Simulation summary

MoP2O7 (space group C2) / r²SCAN+U / EFG tensor eigenvalue V_zz for Mo: -15.6 ×10²¹ V/m² / molybdenum electric field gradient (EFG) asymmetry parameter: 0.21 / magnitude of the Mo quadrupole coupling constant: 8.32 MHz / frequency of the uppermost Mo NQR line: 2.47 MHz / EFG tensor eigenvalue V_zz for P: 4.56 ×10²¹ V/m² / phosphorus electric field gradient (EFG) asymmetry parameter: 0.46
NbSiP (space group I4/mmm, tetragonal) / r²SCAN / EFG tensor eigenvalue V_zz for Nb: 1.32 ×10²¹ V/m² / niobium electric field gradient (EFG) asymmetry parameter: 0.00 / magnitude of the Nb quadrupole coupling constant: 10.2 MHz / frequency of the uppermost Nb NQR line: 1.70 MHz / EFG tensor eigenvalue V_zz for Si: -3.57 ×10²¹ V/m² / silicon electric field gradient (EFG) asymmetry parameter: 0.00
Ni2CoO2(BO3) (space group Pbam) / r²SCAN+U / EFG tensor eigenvalue V_zz for Co: 5.68 ×10²¹ V/m² / cobalt electric field gradient (EFG) asymmetry parameter: 0.20 / magnitude of the Co quadrupole coupling constant: 57.7 MHz / frequency of the uppermost Co NQR line: 12.3 MHz / EFG tensor eigenvalue V_zz for B: 2.65 ×10²¹ V/m² / boron electric field gradient (EFG) asymmetry parameter: 0.08
Ba₂Au₃Zn₄Sn (space group P4̄m2, tetragonal) / r²SCAN / EFG tensor eigenvalue V_zz for Ba: -0.50 ×10²¹ V/m² / barium electric field gradient (EFG) asymmetry parameter: 0.51 / magnitude of the Ba quadrupole coupling constant: 2.87 MHz / frequency of the uppermost Ba NQR line: 1.50 MHz / EFG tensor eigenvalue V_zz for Sn: -19.9 ×10²¹ V/m² / tin electric field gradient (EFG) asymmetry parameter: 0.00
KRuInH₆ (space group P312, trigonal) / r²SCAN / EFG tensor eigenvalue V_zz for K: -2.43 ×10²¹ V/m² / potassium electric field gradient (EFG) asymmetry parameter: 0.00 / magnitude of the K quadrupole coupling constant: 3.54 MHz / frequency of the uppermost K NQR line: 1.77 MHz / EFG tensor eigenvalue V_zz for Ru: 0.39 ×10²¹ V/m² / ruthenium electric field gradient (EFG) asymmetry parameter: 0.00
CsCdIBr₂ (space group P2₁/m, monoclinic) / r²SCAN+rVV10 / EFG tensor eigenvalue V_zz for Cs: 3.97 ×10²¹ V/m² / cesium electric field gradient (EFG) asymmetry parameter: 0.17 / magnitude of the Cs quadrupole coupling constant: 0.329 MHz / frequency of the uppermost Cs NQR line: 0.070 MHz / EFG tensor eigenvalue V_zz for Cd: 14.0 ×10²¹ V/m² / cadmium electric field gradient (EFG) asymmetry parameter: 0.42
Hf₃Zr₃FeGa₂ (space group P6̄2m, hexagonal) / r²SCAN / EFG tensor eigenvalue V_zz for Hf: 3.03 ×10²¹ V/m² / hafnium electric field gradient (EFG) asymmetry parameter: 0.33 / magnitude of the Hf quadrupole coupling constant: 247 MHz / frequency of the uppermost Hf NQR line: 52.4 MHz / EFG tensor eigenvalue V_zz for Zr: -7.57 ×10²¹ V/m² / zirconium electric field gradient (EFG) asymmetry parameter: 0.36
Ca₂Pd₂ZnAl (space group Ibam, orthorhombic) / r²SCAN / EFG tensor eigenvalue V_zz for Ca: 0.90 ×10²¹ V/m² / calcium electric field gradient (EFG) asymmetry parameter: 0.12 / magnitude of the Ca quadrupole coupling constant: 0.887 MHz / frequency of the uppermost Ca NQR line: 0.190 MHz / EFG tensor eigenvalue V_zz for Pd: 0.71 ×10²¹ V/m² / palladium electric field gradient (EFG) asymmetry parameter: 0.80
BaPuO4(OH)·H2O (space group P-1) / r²SCAN+U / EFG tensor eigenvalue V_zz for Ba: 9.73 ×10²¹ V/m² / barium electric field gradient (EFG) asymmetry parameter: 0.61 / magnitude of the Ba quadrupole coupling constant: 55.5 MHz / frequency of the uppermost Ba NQR line: 29.4 MHz
CoGeS (space group P2₁/c, monoclinic) / r²SCAN / EFG tensor eigenvalue V_zz for Co: -5.25 ×10²¹ V/m² / cobalt electric field gradient (EFG) asymmetry parameter: 0.18 / magnitude of the Co quadrupole coupling constant: 53.3 MHz / frequency of the uppermost Co NQR line: 11.4 MHz / EFG tensor eigenvalue V_zz for Ge: 12.5 ×10²¹ V/m² / germanium electric field gradient (EFG) asymmetry parameter: 0.66
Tl₂Cu₂CrSe₄ (space group C2/m, monoclinic) / r²SCAN / EFG tensor eigenvalue V_zz for Cr: 1.36 ×10²¹ V/m² / chromium electric field gradient (EFG) asymmetry parameter: 0.44 / magnitude of the Cr quadrupole coupling constant: 4.92 MHz / frequency of the uppermost Cr NQR line: 2.54 MHz
SrLaPt2P2 (space group P63/mmc) / r²SCAN / EFG tensor eigenvalue V_zz for Sr: -3.89 ×10²¹ V/m² / strontium electric field gradient (EFG) asymmetry parameter: 0.00 / magnitude of the Sr quadrupole coupling constant: 28.7 MHz / frequency of the uppermost Sr NQR line: 4.78 MHz / EFG tensor eigenvalue V_zz for La: -3.16 ×10²¹ V/m² / lanthanum electric field gradient (EFG) asymmetry parameter: 0.00
BaAg₂NpBr₈ (space group P1̄, triclinic) / r²SCAN+U / EFG tensor eigenvalue V_zz for Ag: -8.59 ×10²¹ V/m² / silver electric field gradient (EFG) asymmetry parameter: 0.66 / EFG tensor eigenvalue V_zz for Ba: 8.61 ×10²¹ V/m² / barium electric field gradient (EFG) asymmetry parameter: 0.51 / magnitude of the Ba quadrupole coupling constant: 49.1 MHz / frequency of the uppermost Ba NQR line: 25.6 MHz
ThNi2H2 (space group P6/mmm) / r²SCAN / EFG tensor eigenvalue V_zz for Th: 41.5 ×10²¹ V/m² / thorium electric field gradient (EFG) asymmetry parameter: 0.00 / magnitude of the Th quadrupole coupling constant: 3125 MHz / frequency of the uppermost Th NQR line: 937 MHz / EFG tensor eigenvalue V_zz for Ni: 3.36 ×10²¹ V/m² / nickel electric field gradient (EFG) asymmetry parameter: 0.00
RbNa₂Te₄ (space group C2/c, monoclinic) / r²SCAN+rVV10 / EFG tensor eigenvalue V_zz for Rb: -3.03 ×10²¹ V/m² / rubidium electric field gradient (EFG) asymmetry parameter: 0.26 / magnitude of the Rb quadrupole coupling constant: 9.79 MHz / frequency of the uppermost Rb NQR line: 4.95 MHz / EFG tensor eigenvalue V_zz for Na: -0.54 ×10²¹ V/m² / sodium electric field gradient (EFG) asymmetry parameter: 0.76
PbCoHBP₂O₉ (space group P1̄, triclinic) / r²SCAN+U / EFG tensor eigenvalue V_zz for Pb: -7.84 ×10²¹ V/m² / lead electric field gradient (EFG) asymmetry parameter: 0.90 / EFG tensor eigenvalue V_zz for Co: 9.20 ×10²¹ V/m² / cobalt electric field gradient (EFG) asymmetry parameter: 0.31 / magnitude of the Co quadrupole coupling constant: 93.4 MHz / frequency of the uppermost Co NQR line: 19.8 MHz